Simulation summary

* ordered In0.75Al0.25P (No. 160), [11-20], [0001] shear strain component = +2.25%: PBEsol lowest optical phonon at the zone centre (negative if imaginary) 43.77 cm⁻¹
* ordered SiTe1.5S0.5 (No. 8): LDA (remark: doubtful: the gap is so narrow that the bands may be inverted) hole mass (harmonic mean over directions) 0.981 m_e
* baddeleyite (zirconia), Zr vacancy defect paired with a H interstitial: PBE0 (remark: the host may rearrange around v_Zr–H_i(0)) transition level above valence band (0/-3) 2.16 eV
* Ti10Si3As3 (No. 189): r2SCAN elastic constant (C11) 258 GPa, elastic constant (C12) 132 GPa, elastic constant (C13) 52.8 GPa, elastic constant (C33) 292 GPa, elastic constant (C44) 64.9 GPa
* intermetallic Mg2Cu3Au4 (No. 12): r2SCAN states at Fermi level with spin-orbit coupling 0.25 per eV per atom
* copper magnesium indium sulfide (Cu2MgIn2S5) (No. 8): r2SCAN bulk modulus 70 GPa
* Ga4In4As6BiSb (Pm): r2SCAN density of states within about 0.4 eV of the Fermi level 0.073 states/eV per atom
* Ba2Ni9B6 (R-3c): r2SCAN nearest neighbours (B–B) 1.73 Å, nearest neighbours (Ni–B) 2.07 Å, nearest neighbours (Ba–Ni) 2.95 Å
* titanium gallium nitride (Ti2GaN) (No. 160): r2SCAN resistivity times mean free path along worst axis 20.4 ×10⁻¹⁶ Ω m²
* ytterbium silicide (YbSi3) (No. 139), neutral H interstitial, 64-atom supercell: r2SCAN (remark: doubtful) density of states within about 0.4 eV of the Fermi level 0.809 states/eV per atom
* Ag2PbGeS4 (Ama2): r2SCAN nearest neighbours (Ge–S) 2.22 Å, nearest neighbours (Ag–S) 2.49 Å, nearest neighbours (Pb–S) 2.90 Å
* La2SF4 (No. 136): r2SCAN nearest neighbours (La–F) 2.46 Å, nearest neighbours (La–S) 2.97 Å
* titanium mercury selenide (TiHgSe2) (No. 160): PBEsol density of states within about 0.2 eV of the Fermi level 0.276 states/eV per atom, mean Fermi velocity 3.914 10⁵ m/s, elastic constant C11 81.77 GPa, elastic constant C12 25.70 GPa, elastic constant C13 11.95 GPa, elastic constant C33 32.11 GPa
* intermetallic Ca3CuSn3 (No. 12): r2SCAN (remark: metallic, and in good metals electrons carry most of the heat) bulk over shear modulus 1.50, longitudinal sound speed 4.35 km/s, transverse sound speed 2.58 km/s, mean sound speed 2.86 km/s, Debye temperature 285 K, minimum lattice thermal conductivity 0.59 W/(m K)
* Cr2GeC (R-3m): r2SCAN states at the Fermi level per eV per atom of its element (Cr 3d) 0.89, states at the Fermi level per eV per atom of its element (Ge 4s) 0.038, states at the Fermi level per eV per atom of its element (Ge 4p) 0.38, states at the Fermi level per eV per atom of its element (C 2p) 0.093
* Zr2TiNi3PdAs4 (No. 6): r2SCAN electrons per atom (filled shells, Zr 4d) 3.1, band centre from the Fermi level (filled shells, Zr 4d) -2.96 eV, electrons per atom (filled shells, Ti 3d) 3.0, band centre from the Fermi level (filled shells, Ti 3d) -2.29 eV, electrons per atom (filled shells, Ni 3d) 8.9, band centre from the Fermi level (filled shells, Ni 3d) -2.19 eV
* Fm-3m LaTe(100)/Im-3m V(100) interface: r2SCAN+rVV10 work of separation 1.77 J/m², shortest distance across 2.69 Å, contact potential -1.16 eV
* platinum zinc arsenide (Pt8Zn2As) (No. 123): r2SCAN formation energy -0.35 eV per atom
* intermetallic Ni6RhPt (No. 123): r2SCAN with spin–orbit coupling magnetic anisotropy constant 2.04 MJ/m³, magnetic anisotropy energy 0.17 meV per magnetic atom, magnetic anisotropy field 6.4 T, magnetic hardness parameter 2.01, bound on the energy product 127 kJ/m³, spin magnetisation 0.80 T
* Ag2SnTe2S (No. 36): r2SCAN+rVV10 energy above hull 72 meV/atom, cohesive energy 3.14 eV/atom, density 5.82 g/cm³, formation energy with spin-orbit coupling -0.154 eV/atom
* HfGa2 on Ga2AsP(110): r2SCAN interface energy 1.03 J/m²
* carbon diselenide (No. 136): HSE06+D3 calculated smallest direct gap 3.259 eV
* Ca2PoI2 (No. 164): r2SCAN+rVV10 hole mass (in the ab plane) 0.64 m_e, hole mass (along c) 28 m_e
* intermetallic Nb2Pt9Ag (No. 123): r2SCAN absorption of a small sphere in water (400 to 700 nm) 7.7 μm²/μm³, absorption of a small sphere in water (700 to 1350 nm) 2.5 μm²/μm³